First-principles data

Within r2SCAN+rVV10, C12H15NO (P21) is found to have a distance to the next valence band of 0.00 eV. BaLaPt₁₀ (Pmmm, No. 47) was studied in r²SCAN, where its permittivity at 633 nm (ε1) equals -5.7 and its permittivity at 633 nm (ε2) equals 25. Nb₃Ru₄Ge (R3̄m, No. 166) was studied in r²SCAN, where its electrons per atom (filled shells, Nb 4d) equals 4.0, its band centre from the Fermi level (filled shells, Nb 4d) equals -3.38 eV, its electrons per atom (filled shells, Ru 4d) equals 7.3, its band centre from the Fermi level (filled shells, Ru 4d) equals -3.33 eV, its electrons per atom (filled shells, Ge 4s) equals 1.3 and its band centre from the Fermi level (filled shells, Ge 4s) equals -10.24 eV. Within r2SCAN+U+rVV10, TlGeVI₆ (P312, No. 149) is found to have a highest NQR line (V) of 0.005 MHz, a field gradient Vzz (I) of -36.7 ×10²¹ V/m², a field gradient's asymmetry (I) of 0.74 and a quadrupole coupling size (I) of 610 MHz. Pm-3m ScPt3(111) on Pm-3m YB6(111) was studied in r2SCAN+rVV10, where its work of separation equals 4.48 J/m², its shortest distance across equals 2.21 Å and its contact potential equals 0.587 eV. Within r2SCAN+SOC, a NbPd₂Al₃(101) slab (P4/mmm, No. 123) (8.5 Å thick film) is found to have a theoretical band gap of 0.00 eV. Within r2SCAN+U, an Y₂MgMnO₆(311̄) slab (C2/m, No. 12) (outermost layer 2 O, subsurface O, from the bulk band edges) is found to have a surface electron affinity of 3.69 eV. Within r2SCAN shifted to the HSE06 gap, Er2CF2 (P-3m1) is found to have a refractive index at 589 nm (across c) of 3.16 and a refractive index at 589 nm (along c) of 2.46. C₁₆H₁₁F₃O (P1̄, No. 2) was studied in r2SCAN+rVV10, where its energy above hull equals 254 meV/atom, its cohesive energy equals 5.23 eV/atom and its density equals 1.54 g/cm³. Within r2SCAN+rVV10 with HSE06 band edges, a NaAlF₄(010) [Cmcm]/HfO₂(110) [Fm3̄m] heterostructure is found to have a valence offset (film less substrate) of -3.78 eV and a conduction offset (film less substrate) of 0.08 eV. In₂Au₄SbBi (F222, No. 22) was studied in rMS-RPBEl (remark: doubtful: it includes the strain energy of another functional's geometry), where its energy relative to the Fmmm order equals 3.330 meV/atom. Within r²SCAN, LiCuAl₂S₄ (I4̄, No. 82) is found to have a lowest optical phonon at the zone centre (negative if imaginary) of 99.23 cm⁻¹, a mean electronic relative permittivity of 4.971, a long-wavelength refractive index (mean over directions) of 2.229 and a birefringence (extraordinary less ordinary index) of -0.026.